DFT results

Within Boltzmann equation in PET-MAD, on a structure that the potential relaxed and DFT didn't, Pt2GeP2S [Pm] (temperature: 300) is found to have a wave-like tunneling fraction of κL at 300 K from the Boltzmann transport equation with a machine learning potential of 0.16 %, a four-phonon scattering rate normalized to the total rate for heat-carrying phonons at 300 K (BTE with MLP force constants) of 3.3 %, a cutoff MFP giving half of the total lattice thermal conductivity at 300 K by the BTE with a machine-learned force field of 175.6 nm, a κph(300 K) along a from Boltzmann transport with a machine-learned force field of 31.02 W/(m·K), a phononic thermal conductivity κph parallel to the crystallographic b axis at 300 K from the BTE with a machine learning potential (MLP) of 40.93 W/(m·K) and a lattice contribution to the c-axis thermal conductivity at 300 K from Boltzmann transport theory with a machine learning potential (MLP) of 32.40 W/(m·K).
YCu2ScO4 [P-3m1] (temperature: 300) was studied in Boltzmann equation in PET-MAD, on a structure that the potential relaxed and DFT didn't, where its wave-like tunneling fraction of κL at 300 K from the Boltzmann transport equation with a machine learning potential equals 2.13 %, its four-phonon scattering rate normalized to the total rate for heat-carrying phonons at 300 K (BTE with MLP force constants) equals 7.2 %, its cutoff MFP giving half of the total lattice thermal conductivity at 300 K by the BTE with a machine-learned force field equals 75.7 nm, its κph(300 K) along a from Boltzmann transport with a machine-learned force field equals 11.35 W/(m·K), its phononic thermal conductivity κph parallel to the crystallographic b axis at 300 K from the BTE with a machine learning potential (MLP) equals 11.35 W/(m·K) and its lattice contribution to the c-axis thermal conductivity at 300 K from Boltzmann transport theory with a machine learning potential (MLP) equals 13.69 W/(m·K).
monoclinic C6 Ca1 La2 [P2_1/c] (temperature: 300) was studied in Boltzmann equation in PET-MAD, on a structure that the potential relaxed and DFT didn't, where its wave-like tunneling fraction of κL at 300 K from the Boltzmann transport equation with a machine learning potential equals 10.30 %, its four-phonon scattering rate normalized to the total rate for heat-carrying phonons at 300 K (BTE with MLP force constants) equals 16.7 %, its cutoff MFP giving half of the total lattice thermal conductivity at 300 K by the BTE with a machine-learned force field equals 16.5 nm, its κph(300 K) along a from Boltzmann transport with a machine-learned force field equals 2.93 W/(m·K), its phononic thermal conductivity κph parallel to the crystallographic b axis at 300 K from the BTE with a machine learning potential (MLP) equals 2.11 W/(m·K) and its lattice contribution to the c-axis thermal conductivity at 300 K from Boltzmann transport theory with a machine learning potential (MLP) equals 2.66 W/(m·K).
AcSeS [Pnma] (temperature: 300) was studied in Boltzmann equation in PET-MAD, on a structure that the potential relaxed and DFT didn't, where its wave-like tunneling fraction of κL at 300 K from the Boltzmann transport equation with a machine learning potential equals 11.71 %, its four-phonon scattering rate normalized to the total rate for heat-carrying phonons at 300 K (BTE with MLP force constants) equals 9.8 %, its cutoff MFP giving half of the total lattice thermal conductivity at 300 K by the BTE with a machine-learned force field equals 10.1 nm, its κph(300 K) along a from Boltzmann transport with a machine-learned force field equals 1.70 W/(m·K), its phononic thermal conductivity κph parallel to the crystallographic b axis at 300 K from the BTE with a machine learning potential (MLP) equals 0.95 W/(m·K) and its lattice contribution to the c-axis thermal conductivity at 300 K from Boltzmann transport theory with a machine learning potential (MLP) equals 1.58 W/(m·K).
Within Boltzmann equation in PET-MAD, on a structure that the potential relaxed and DFT didn't, SrCu2O2 [I41/amd] (temperature: 300) is found to have a wave-like tunneling fraction of κL at 300 K from the Boltzmann transport equation with a machine learning potential of 14.40 %, a four-phonon scattering rate normalized to the total rate for heat-carrying phonons at 300 K (BTE with MLP force constants) of 18.6 %, a cutoff MFP giving half of the total lattice thermal conductivity at 300 K by the BTE with a machine-learned force field of 8.5 nm, a κph(300 K) along a from Boltzmann transport with a machine-learned force field of 2.23 W/(m·K), a phononic thermal conductivity κph parallel to the crystallographic b axis at 300 K from the BTE with a machine learning potential (MLP) of 2.23 W/(m·K) and a lattice contribution to the c-axis thermal conductivity at 300 K from Boltzmann transport theory with a machine learning potential (MLP) of 2.45 W/(m·K).
Cd3P2O8 [P21/c] (temperature: 300) was studied in Boltzmann equation in PET-MAD, on a structure that the potential relaxed and DFT didn't, where its wave-like tunneling fraction of κL at 300 K from the Boltzmann transport equation with a machine learning potential equals 55.63 %, its four-phonon scattering rate normalized to the total rate for heat-carrying phonons at 300 K (BTE with MLP force constants) equals 20.4 %, its cutoff MFP giving half of the total lattice thermal conductivity at 300 K by the BTE with a machine-learned force field equals 2.4 nm, its κph(300 K) along a from Boltzmann transport with a machine-learned force field equals 0.73 W/(m·K), its phononic thermal conductivity κph parallel to the crystallographic b axis at 300 K from the BTE with a machine learning potential (MLP) equals 0.76 W/(m·K) and its lattice contribution to the c-axis thermal conductivity at 300 K from Boltzmann transport theory with a machine learning potential (MLP) equals 1.00 W/(m·K).
Within Boltzmann equation in PET-MAD, on a structure that the potential relaxed and DFT didn't, forsterite (Mg2SiO4) [Pnma] (temperature: 300, grain: 20) is found to have a wave-like tunneling fraction of κL at 300 K from the Boltzmann transport equation with a machine learning potential of 5.16 %, a four-phonon scattering rate normalized to the total rate for heat-carrying phonons at 300 K (BTE with MLP force constants) of 4.9 %, a cutoff MFP giving half of the total lattice thermal conductivity at 300 K by the BTE with a machine-learned force field of 26.1 nm, a κph(300 K) along a from Boltzmann transport with a machine-learned force field of 5.84 W/(m·K), a phononic thermal conductivity κph parallel to the crystallographic b axis at 300 K from the BTE with a machine learning potential (MLP) of 11.07 W/(m·K) and a lattice contribution to the c-axis thermal conductivity at 300 K from Boltzmann transport theory with a machine learning potential (MLP) of 12.79 W/(m·K). Measurements on Mg2SiO4 (Pnma) find a thermal conductivity of 5.12 W/(m K) (forsterite, average over directions) and a thermal conductivity of 3 W/(m K) (forsterite, ceramic, approximate typical value).
Within Boltzmann equation in PET-MAD, on a structure that the potential relaxed and DFT didn't, pyrochlore Cd2Ta2O7 (temperature: 300) is found to have a wave-like tunneling fraction of κL at 300 K from the Boltzmann transport equation with a machine learning potential of 33.82 %, a four-phonon scattering rate normalized to the total rate for heat-carrying phonons at 300 K (BTE with MLP force constants) of 20.5 %, a cutoff MFP giving half of the total lattice thermal conductivity at 300 K by the BTE with a machine-learned force field of 3.5 nm, a κph(300 K) along a from Boltzmann transport with a machine-learned force field of 2.50 W/(m·K), a phononic thermal conductivity κph parallel to the crystallographic b axis at 300 K from the BTE with a machine learning potential (MLP) of 2.50 W/(m·K) and a lattice contribution to the c-axis thermal conductivity at 300 K from Boltzmann transport theory with a machine learning potential (MLP) of 2.50 W/(m·K).
Within Boltzmann equation in PET-MAD, on a structure that the potential relaxed and DFT didn't, tetragonal Cu1 O2 Pd1 [P4_2/mmc] (temperature: 300) is found to have a wave-like tunneling fraction of κL at 300 K from the Boltzmann transport equation with a machine learning potential of 1.36 %, a four-phonon scattering rate normalized to the total rate for heat-carrying phonons at 300 K (BTE with MLP force constants) of 9.0 %, a cutoff MFP giving half of the total lattice thermal conductivity at 300 K by the BTE with a machine-learned force field of 102.8 nm, a κph(300 K) along a from Boltzmann transport with a machine-learned force field of 29.71 W/(m·K), a phononic thermal conductivity κph parallel to the crystallographic b axis at 300 K from the BTE with a machine learning potential (MLP) of 29.71 W/(m·K) and a lattice contribution to the c-axis thermal conductivity at 300 K from Boltzmann transport theory with a machine learning potential (MLP) of 33.86 W/(m·K).
tetragonal O3 Pd1 Zn2 [P4_2/mmc] (temperature: 300) was studied in Boltzmann equation in PET-MAD, on a structure that the potential relaxed and DFT didn't, where its wave-like tunneling fraction of κL at 300 K from the Boltzmann transport equation with a machine learning potential equals 0.97 %, its four-phonon scattering rate normalized to the total rate for heat-carrying phonons at 300 K (BTE with MLP force constants) equals 10.3 %, its cutoff MFP giving half of the total lattice thermal conductivity at 300 K by the BTE with a machine-learned force field equals 58.0 nm, its κph(300 K) along a from Boltzmann transport with a machine-learned force field equals 33.60 W/(m·K), its phononic thermal conductivity κph parallel to the crystallographic b axis at 300 K from the BTE with a machine learning potential (MLP) equals 33.60 W/(m·K) and its lattice contribution to the c-axis thermal conductivity at 300 K from Boltzmann transport theory with a machine learning potential (MLP) equals 18.27 W/(m·K).
tetragonal Be1 Se4 Zn3 [P-4m2] (temperature: 300) was studied in Boltzmann equation in PET-MAD, on a structure that the potential relaxed and DFT didn't, where its wave-like tunneling fraction of κL at 300 K from the Boltzmann transport equation with a machine learning potential equals 0.57 %, its four-phonon scattering rate normalized to the total rate for heat-carrying phonons at 300 K (BTE with MLP force constants) equals 9.5 %, its cutoff MFP giving half of the total lattice thermal conductivity at 300 K by the BTE with a machine-learned force field equals 165.5 nm, its κph(300 K) along a from Boltzmann transport with a machine-learned force field equals 17.31 W/(m·K), its phononic thermal conductivity κph parallel to the crystallographic b axis at 300 K from the BTE with a machine learning potential (MLP) equals 17.31 W/(m·K) and its lattice contribution to the c-axis thermal conductivity at 300 K from Boltzmann transport theory with a machine learning potential (MLP) equals 14.04 W/(m·K).
orthorhombic Ru1 Si2 [Cmce] (temperature: 300) was studied in Boltzmann equation in PET-MAD, on a structure that the potential relaxed and DFT didn't, where its wave-like tunneling fraction of κL at 300 K from the Boltzmann transport equation with a machine learning potential equals 3.49 %, its four-phonon scattering rate normalized to the total rate for heat-carrying phonons at 300 K (BTE with MLP force constants) equals 2.7 %, its cutoff MFP giving half of the total lattice thermal conductivity at 300 K by the BTE with a machine-learned force field equals 49.7 nm, its κph(300 K) along a from Boltzmann transport with a machine-learned force field equals 14.56 W/(m·K), its phononic thermal conductivity κph parallel to the crystallographic b axis at 300 K from the BTE with a machine learning potential (MLP) equals 14.10 W/(m·K) and its lattice contribution to the c-axis thermal conductivity at 300 K from Boltzmann transport theory with a machine learning potential (MLP) equals 14.25 W/(m·K).